Computed values

ScBeB4 (Pbam) | r2SCAN | scandium 3d occupation number per atom: 1.8 | barycentre of the filled part of the Sc 3d band referenced to the Fermi energy: -3.59 eV | boron 2p occupation number per atom: 2.5 | barycentre of the filled part of the B 2p band referenced to the Fermi energy: -4.62 eV
La3Al4Ge4 (C2/m) | r2SCAN | germanium 4s occupation number per atom: 1.3 | barycentre of the filled part of the Ge 4s band referenced to the Fermi energy: -9.08 eV | germanium 4p occupation number per atom: 2.9 | barycentre of the filled part of the Ge 4p band referenced to the Fermi energy: -3.25 eV
CsScP2Se3S4 (C2) | r²SCAN+rVV10 | cesium 5p occupation number per atom: 6.0 | occupied Cs 5p band center relative to the valence band maximum: -7.39 eV | scandium 3d occupation number per atom: 1.6 | phosphorus 3p occupation number per atom: 2.9 | selenium 4p occupation number per atom: 4.5 | occupied Se 4p band center relative to the valence band maximum: -1.87 eV
LaIr2Zn3 (P6/mmm) | r2SCAN | lanthanum 5d occupation number per atom: 2.3 | barycentre of the filled part of the La 5d band referenced to the Fermi energy: -3.19 eV | lanthanum 4f occupation number per atom: 0.2 | barycentre of the filled part of the La 4f band referenced to the Fermi energy: -2.11 eV | iridium 5d occupation number per atom: 8.4 | barycentre of the filled part of the Ir 5d band referenced to the Fermi energy: -2.60 eV
AgCO2N3 (Pbcm) | r2SCAN | silver 4d occupation number per atom: 9.8 | occupied Ag 4d band center relative to the valence band maximum: -2.00 eV | carbon 2p occupation number per atom: 1.9 | occupied C 2p band center relative to the valence band maximum: -4.48 eV | oxygen 2p occupation number per atom: 4.4 | occupied O 2p band center relative to the valence band maximum: -3.83 eV
YCu6Ga4 (P-6m2) | r2SCAN | yttrium 4d occupation number per atom: 2.3 | barycentre of the filled part of the Y 4d band referenced to the Fermi energy: -2.29 eV | copper 3d occupation number per atom: 9.7 | barycentre of the filled part of the Cu 3d band referenced to the Fermi energy: -3.41 eV | gallium 4s occupation number per atom: 1.3 | barycentre of the filled part of the Ga 4s band referenced to the Fermi energy: -6.89 eV
C12H8MnN2O4 (C2/c) | r²SCAN+rVV10 | carbon 2p occupation number per atom: 2.4 | occupied C 2p band center relative to the valence band maximum: -5.93 eV | oxygen 2p occupation number per atom: 4.7 | occupied O 2p band center relative to the valence band maximum: -4.38 eV
Sc2AsO2 (I4/mmm) | r2SCAN | oxygen 2p occupation number per atom: 4.9 | barycentre of the filled part of the O 2p band referenced to the Fermi energy: -4.64 eV